Simulation summary

rhombohedral Na2SiTeO6 (space group R3) | r2SCAN meta-GGA | volume of the unit cell (hexagonal axes) 341.1 Å³ | number of atoms in the cell 30
rock-salt ZrN (space group Fm-3m) | HSE06 hybrid DFT | volume of the unit cell 94.96 Å³ | number of atoms in the cell 8
orthorhombic PdMnY (space group Imma) | r2SCAN meta-GGA | volume of the unit cell (12 atoms) 229.6 Å³ | volume per atom 19.13 Å³
tetragonal ordered ZrFeIrGa0.5Al0.5 (space group P-4m2) | r2SCAN meta-GGA | volume of the unit cell (8 atoms) 123.4 Å³
trigonal Sn2Nb2S7Se (space group P3m1) | r²SCAN+D3(BJ) | volume of the unit cell 256.1 Å³ | number of formula units Z 1
triclinic C6Al2Cl10N2S4 (space group P-1) | r²SCAN+D3(BJ) | volume of the unit cell (Z = 1) 524.3 Å³
trigonal SnSi5Ge6 (space group P3m1) | r2SCAN meta-GGA | volume of the unit cell 269.8 Å³ | number of formula units Z 1
orthorhombic PbSnCs2I6 (space group Pmn21) | DFT (PBE) | volume of the unit cell (20 atoms) 957.7 Å³
monoclinic TiY3O6 (space group P21/c) | r²SCAN+U | volume of the unit cell 257.2 Å³ | number of atoms in the cell 20 | volume per atom 12.86 Å³
monoclinic WLuO4 (space group C2/c) | r2SCAN meta-GGA | volume of the unit cell (Z = 4) 282.4 Å³ | volume per atom 11.77 Å³
Ga2Al2P3As (space group Amm2) | GFN1-xTB (tight binding) | volume of the unit cell 352.6 Å³ | number of formula units Z 2 | volume per atom 22.04 Å³
orthorhombic SiC (space group Pmma) | GFN1-xTB (tight binding) | volume of the unit cell 46.21 Å³ | number of formula units Z 2
tetragonal In2CuAsSe2 (space group I-4m2) | r2SCAN meta-GGA | volume of the unit cell (12 atoms) 310.7 Å³
Hf5MnRh4 (space group P4/mmm) | PET-OMat-S (machine-learned potential) | volume of the unit cell (10 atoms) 170.2 Å³ | volume per atom 17.02 Å³
Li3MnCl6 (space group C2/m) | r²SCAN+U | volume of the unit cell 406.4 Å³ | number of formula units Z 2
monoclinic HgCu2Cs4O4 (space group C2/m) | r²SCAN+U | volume of the unit cell 1143 Å³ | number of formula units Z 4
orthorhombic Sn3HgCs2Se8 (space group P212121) | r²SCAN+D4 | volume of the unit cell 1915 Å³ | number of atoms in the cell 56 | volume per atom 34.19 Å³
trigonal Ce2BaSe3 (space group P-3m1) | MACE-MPA-0 (machine-learned potential) | volume of the unit cell (Z = 1) 177.3 Å³
orthorhombic ordered Cd0.4Zn0.6S0.8Se0.2 (space group Imm2) | MACE-MPA-0+D3(BJ) (machine-learned potential) | volume of the unit cell (20 atoms) 445.0 Å³
CaAuCd3 (space group I4mm) | HSE06 hybrid DFT | volume of the unit cell 245.3 Å³ | number of atoms in the cell 10
tetragonal AlCo2Ge (space group P4/mmm) | SevenNet-0 (machine-learned potential) | volume of the unit cell (4 atoms) 47.58 Å³
orthorhombic SnGeO4 (space group Cmmm) | r2SCAN meta-GGA | volume of the unit cell 128.6 Å³ | number of formula units Z 2
monoclinic CuV (space group P21/m) | r2SCAN meta-GGA | volume of the unit cell 50.56 Å³ | number of formula units Z 2
trigonal PdCs2C2 (space group P-3m1) | r2SCAN meta-GGA | volume of the unit cell (Z = 1) 148.0 Å³ | volume per atom 29.59 Å³
RbK2OCl (space group P4/mbm) | HSE06 hybrid DFT | volume of the unit cell (Z = 2) 285.0 Å³
Ti4N3 (space group I4/mmm) | r2SCAN meta-GGA | volume of the unit cell 151.2 Å³ | number of formula units Z 2
rhombohedral Mo3VTi4C4 (space group R3m) | HSE06 hybrid DFT | volume of the unit cell (hexagonal axes) 441.4 Å³ | number of atoms in the cell 36 | volume per atom 12.26 Å³
B2 CoFe (space group Pm-3m) | r²SCAN+rVV10 | volume of the unit cell (2 atoms) 22.65 Å³
monoclinic V2Li3O5 (space group C2/m) | r²SCAN+U | volume of the unit cell (40 atoms) 348.4 Å³
monoclinic NbTlO4 (space group P2/c) | r2SCAN meta-GGA | volume of the unit cell 153.9 Å³ | number of formula units Z 2
PbSiCSn (space group P3m1) | DFT (PBE) | volume of the unit cell (Z = 1) 92.48 Å³ | volume per atom 23.12 Å³
tetragonal NbTaK2O6 (space group P4/mmm) | DFT-LDA | volume of the unit cell 123.5 Å³ | number of formula units Z 1